According to DFT-HSE06, a cerium substitutional on lutetium in BaLu₂O₄ in Pnma (multiplicity 4, Wyckoff letter c, fractional position 0.07, 0.25, 0.39) (remark: further charges may be stable) has an emission bandwidth at room temperature for hole capture by a center of charge 0 of 0.69 eV.

According to DFT-r2SCAN, NaSr₃BiO₆ in R3̄c has a Vzz(Na) of -0.78 ×10²¹ V/m², an asymmetry parameter of the electric field gradient at Na of 0.00, a magnitude of e²qQ/h at the Na site of 1.95 MHz, a position of the highest-frequency peak in the sodium NQR spectrum of 0.975 MHz, a Vzz(Sr) of -4.57 ×10²¹ V/m² and an asymmetry parameter of the electric field gradient at Sr of 0.27.

According to r2SCAN+U, Nd₂NiO₄ in I4/mmm (remark: 4f levels left out; 4f moments left out) has a hydrostatic pressure coefficient of the energy gap of -35.2 meV/GPa, a computed V(dE_g/dV) of 5.96 eV, a computed dE_g^dir/d ln V of 4.62 eV, a logarithmic volume derivative of the magnetic moment of 0.12 and a modulus of hydrostatic compression of 170 GPa.

According to r2SCAN+U and HSE06, CoRuF₆ in R3̄ has a frequency of the strongest IR mode of 552 cm-1, an intensity of the strongest IR band of 1357 km/mol, a summed IR intensity ΣI_IR of 2614 km/mol and a highest polar LO phonon frequency of 673 cm-1.

At the DFT-r2SCAN level, CsKIn₂O₂ in Cm shows a computed energy gap of 1.04 eV.

At the DD-RSH-CAM level, interstitial oxygen in rutile hafnia shows a trap level Et − Ev (2-/0) of 3.21 eV and a trap depth Ec − Et (2-/0) of 3.65 eV.

At the DFT-r2SCAN level, Ca₈InSn₂ in C2/m shows a DOS at the Fermi level (SOC included) of 0.46 per eV per atom.

At the r2SCAN+rVV10 level, cubic Ni(111) on top of tetragonal LaCuOSe(101) shows a minimum interfacial distance of 1.93 Å and a dipole potential step across the interface of 1.23 eV.

According to DFT-r2SCAN, Li₃BrCl₂ in Fdd2 has a Bader volume averaged over Li sites of 3.7 Å3, a Bader volume averaged over Br sites of 43.9 Å3 and a Bader volume averaged over Cl sites of 38.1 Å3.

At the DFT-r2SCAN level, Y₃Cu₄Si₄ in Immm shows a high-frequency edge of the phonon DOS of 402 cm-1, an arithmetic mean of the phonon frequencies of 198 cm-1, a Debye temperature from the first moment of the phonon density of states of 380 K, a largest phonon band gap of 54 cm-1, an E_ZPE of 36.9 meV/atom and a specific heat capacity at constant volume cV (T = 298 K) of 0.397 J/(g K).

At the DFT-PBEsol level, Ir₂Si₃ in P3̄m1 shows a K0 of 223 GPa.

At the DFT-r2SCAN level, BiCu3O6 in Cmmm shows a volume per atom of 11.2 A^3/atom.

According to r2SCAN+rVV10, Ba₄Ga₄SnSe₁₂ in P4̄2₁c (T = 300 K) has a wavenumber below which vibrational modes carry 50% of the heat current of 25 cm-1 and a wavenumber below which vibrational modes carry 90% of the heat current of 68 cm-1.

According to DFT-r2SCAN, CoNi3 in P63/mmc has an on-site magnetic moment m_Co of 2.08 μB and an on-site magnetic moment m_Ni of 0.81 μB. Measurements on CoNi3 (Fm-3m) find an ordered moment of 1.9 μB (for Co, neutron diffraction) and an ordered moment of 0.6 μB (for Ni, neutron diffraction).

At the revTPSS level, Nb₅Cr in Cmmm shows an average DOS within approximately ±0.2 eV of the Fermi level of 1.267 states/eV per atom.

According to DFT-r2SCAN, Sc₄Si₃GeO₁₄ in Pm has a ⟨d⟩ from the Sc site to its 7 NNs of 2.216 Å.

At the DFT-r2SCAN level, Sc₂Au₄Zn₅ in Fmmm shows an enthalpy of formation of -0.45 eV per atom.

At the r2SCAN+rVV10 level, a nickel substitutional on silver in LaAg₄Zn in F4̄3m (substituted fraction x = 1/16) shows an average DOS within approximately ±0.4 eV of the Fermi level of 0.474 states/eV per atom.

According to r2SCAN+U, BiFeO4 in I41md (at 300 K) has a wavenumber below which vibrational modes carry 50% of the heat current of 64 cm-1 and a wavenumber below which vibrational modes carry 90% of the heat current of 159 cm-1.

At the DFT-HSE06 level, the silver interstitial in a-La₁₈.₁₈Hf₁₈.₁₈O₆₃.₆₄ (⟨…⟩ over sites) (remark: this method missed its lab check; a learned potential made the glass) shows a +2 → +1 charge transition level above the valence band top, atoms fixed in the relaxed structure of charge state +2 of 2.26 eV, an EC − Et, vertical transition +2 → +1 of 3.07 eV, a 0 → +1 charge transition level above the valence band top, atoms fixed in the relaxed structure of charge state 0 of 2.70 eV and an EC − Et, vertical transition 0 → +1 of 2.63 eV.

At the TM level, the neutral titanium vacancy (next to 8 Ti) in Ti₅Nb₂Au in I4/mmm (32-site supercell, all Δμ = 0 relative to the elemental phases) (remark: doubtful: it includes the strain energy of another functional's geometry) shows a ΔEf of 1.62 eV.

At the r2SCAN + SOC level, NbS₄ in C2/c (remark: The undoped crystal's own electrons and holes change the coefficient by 10 μV/K or more up to 10¹⁸ per cm³ at 900 K, and the second set's often at heavier doping and lower temperature too. Those values hang on the gap, and on giving electrons and holes the same relaxation time. r2SCAN usually makes a gap too narrow) shows a σ/τ (undoped, best-conducting axis, 600 K) of 0.00054 ×10¹⁸ per Ω m s, a σ/τ (undoped, best-conducting axis, 900 K) of 0.036 ×10¹⁸ per Ω m s, an electrical conductivity divided by relaxation time (undoped, second-best conducting axis, 600 K) of 0.00040 ×10¹⁸ per Ω m s, an electrical conductivity divided by relaxation time (undoped, second-best conducting axis, 900 K) of 0.020 ×10¹⁸ per Ω m s, a σ/τ (no doping, third principal direction, T = 600 K) of 6.5e-05 ×10¹⁸ per Ω m s and a σ/τ (no doping, third principal direction, T = 900 K) of 0.0041 ×10¹⁸ per Ω m s.

According to PET-OMat-S (machine-learned potential), Cd3Zn2Se3TeS in Cm has an enthalpy of formation of -0.60 eV per atom.

At the r2SCAN+rVV10 level, FeCoRhSbAs₄ in Cc shows an enthalpy of formation of -0.18 eV per atom.

According to DFT-r2SCAN, Mg2Ni5CuB2 in P4/mbm (remark: metallic, and in good metals electrons carry most of the heat) has a Pugh's ductility index (B/G) of 2.36, a longitudinal elastic wave velocity (vl) of 6.26 km/s, a transverse elastic wave velocity vt of 3.26 km/s, an average sound velocity of 3.65 km/s, a Debye temperature of 493 K and a minimum lattice thermal conductivity κ_min of 1.5 W/(m K).

According to r2SCAN+rVV10, RhPdIn₂ in Fm3̄m has an enthalpy of formation of -0.53 eV per atom.

According to r2SCAN+rVV10, Sn₂Se₃S in Pmn2₁ has an enthalpy of formation of -0.46 eV per atom.

According to PET-MAD, harmonic, on a structure that the potential relaxed and DFT didn't, SrCdAlF₇ in Pnma has a frequency of the softest zone-centre optic mode with a machine-learning interatomic potential (negative when imaginary) of 38 cm-1, a highest Γ-point phonon frequency without LO-TO splitting (machine-learning potential) of 672 cm-1, a MLIP-predicted frequency of the softest cell-doubling mode (negative for an unstable mode) of 31 cm-1, a MLIP minimum phonon frequency ω_min (negative if imaginary, otherwise 0) of 0 cm-1, a maximum phonon frequency (machine-learning potential) of 687 cm-1 and a mean phonon frequency ⟨ω⟩ (MLIP) of 282 cm-1.

According to DFT-r2SCAN, double perovskite LiBa₂ReO₆ has a F_vib(50 K) of 58 meV/atom, a F_vib(100 K) of 56 meV/atom, a F_vib(200 K) of 43 meV/atom, a F_vib(298 K) of 23 meV/atom, a F_vib(600 K) of -78 meV/atom and a F_vib(1000 K) of -268 meV/atom.

According to DFT-HSE06, F on O's site in GeSi3O8 in P3221 (site 6c at 0.06 0.85 0.56) (remark: further charges may be stable) has a trap level Et − Ev (-/+) of 4.27 eV and a trap depth Ec − Et (-/+) of 2.70 eV.

According to DFT-r2SCAN, the (100) facet of BaPt₂InSn in P2₁/m (Sn-terminated, with Pt beneath) has a WF of 3.62 eV.

At the DFT-r2SCAN level, LaCuAl4 in Cmcm shows a width of the hyperbolic region of 0.00 eV and a mean interband ε″ (800–2500 nm) of 47.